First-principles data

tetragonal Cu4HfTe4 [I-42m] by r2SCAN+rVV10 → Cu 3d electron count per atom (filled states) 9.8, DOS-weighted average of E − E_VBM over occupied Cu 3d states -2.46 eV, Hf 5d electron count per atom (filled states) 3.2, DOS-weighted average of E − E_VBM over occupied Hf 5d states -2.88 eV, Te 5s electron count per atom (filled states) 1.8, DOS-weighted average of E − E_VBM over occupied Te 5s states -11.67 eV
monoclinic Sc2GeO5 [C2/c] by DFT (PBEsol) → min. optical phonon freq. at Γ (imag. as negative) 92.18 cm⁻¹, relative permittivity ε_r (electronic contribution, averaged over directions) 3.991, direction-averaged n(0) 1.998
B20 MnSi by r2SCAN meta-GGA → magnetization M 1.0 μB/atom [observed: saturation moment per atom 0.2 μB (magnetization measurement)]
tetragonal ZnSeO4 [I-4] by HSE06 hybrid DFT → magnetization M 0.0 μB/atom
C54 RuAl2, Mn_Ru, 1 in 16 by MACE-MPA-0+D3(BJ) (machine-learned potential) → substitution energy 1.3 eV
monoclinic UVI6 [C2/m] by HSE06 hybrid DFT → maximum magnitude of the atomic-sphere moment μ(V) 2.63 μB, maximum magnitude of the atomic-sphere moment μ(U) 2.09 μB
tetragonal Ni5AsTe2 [I4/mmm] by r2SCAN+rVV10 → compression modulus 44 GPa
Ba2PtSn3 [Fmmm] by r2SCAN meta-GGA → real part of the dielectric constant at a wavelength of 633 nm 2.1, imaginary dielectric function ε_2(633 nm) 11
K2Ag2SiS4 [Fddd] by r2SCAN meta-GGA → conduction-band density-of-states effective mass 0.34 m0, conduction band effective density of states N_c at 300 K 4.9e+18 cm⁻³, energy distance from the lowest conduction band to the next 0.55 eV, hole effective mass 1.2 m0, effective hole mass for density of states calculations 1.8 m0, valence-band effective DOS at 300 K 6.2e+19 cm⁻³
Hf0.6Ti0.4O2 in contact with 4H-SiC by r2SCAN with hybrid band edges (remark: a learned potential made the glass; this method failed a lab check: barrier for electrons) → conduction-edge offset (Hf0.6Ti0.4O2 minus 4H-SiC) 0.229 eV
cubic double perovskite Sr2CrReO6 by r2SCAN+U → V_zz(Sr) 0.00 ×10²¹ V/m², V_zz(Cr) 0.00 ×10²¹ V/m², V_zz(Re) 0.00 ×10²¹ V/m², V_zz(O) 5.69 ×10²¹ V/m², O-site field-gradient asymmetry parameter 0.00, O quadrupolar coupling magnitude 3.52 MHz
orthorhombic LiPbClF2 [Cmcm] by r2SCAN meta-GGA → calculated spin-orbit-corrected direct band-gap energy 4.52 eV